Computed values

- NbTiN2 (Pmc21, orthorhombic), at the lattice parameters of NbMoN2: GGA-PBEsol density of electronic states g(E) within roughly 0.2 eV on either side of the Fermi level 0.616 states/eV per atom
- ScTa3O9 (Pnma): r²SCAN electron band mass 1.13 m_0